DFT results

PBEsol gives tungsten digermanide (WGe₂) (space group I4/mmm, No. 139) (+0.5% uniaxial strain along [110]) a softest optical mode frequency at q = 0 (negative if unstable) of 166.4 cm^-1.